rhombohedral CaAu4ZnIn2 intermetallic in R-3m / r²SCAN / conventional cell volume (hexagonal axes): 491.5 Å³ / number of atoms in the cell: 24
rhombohedral titanium telluride (TiTe2) in R3m / r2SCAN+rVV10 / conventional cell volume (hexagonal axes, Z = 3): 251.0 Å³
orthorhombic Ba2ZnAsBi in Cmc21 / GGA-PBEsol / conventional cell volume (Z = 4): 662.8 Å³
orthorhombic scandium hafnium oxide (Sc2HfO5) in Cmcm / r²SCAN / conventional cell volume: 429.4 Å³ / number of atoms in the cell: 32 / volume per atom: 13.42 Å³
monoclinic HfZr2Fe2Co7 intermetallic in C2 / PET-OMat-S (machine-learned potential) / conventional cell volume: 319.3 Å³ / number of formula units Z: 2 / volume per atom: 13.30 Å³
trigonal In6P2As3Sb in P3m1 / PET-MAD-S 1.6 (machine-learned potential) / conventional cell volume (Z = 1): 341.7 Å³
monoclinic magnesium zirconium tantalum oxide (MgZrTa2O8) in Cm / SevenNet-0+D3(BJ) (machine-learned potential) / conventional cell volume: 304.6 Å³ / number of atoms in the cell: 24 / volume per atom: 12.69 Å³
rhombohedral cobalt tin sulfide (Co3Sn2S2) in R-3m / LDA / conventional cell volume (hexagonal axes, Z = 3): 305.8 Å³ / volume per atom: 14.56 Å³
hexagonal cesium dysprosium oxide (CsDyO2) in P63/mmc / r²SCAN / conventional cell volume (8 atoms): 147.3 Å³
cubic Rh7Co intermetallic in Fm-3m / HISS (remark: not the ground state) / conventional cell volume: 428.2 Å³ / number of formula units Z: 4
tetragonal strontium cadmium germanide (SrCd2Ge2) in I4/mmm / r²SCAN / conventional cell volume (Z = 2): 239.4 Å³
rhombohedral Rb3(CO3)F in R-3c / r²SCAN / conventional cell volume (hexagonal axes): 898.6 Å³ / number of atoms in the cell: 48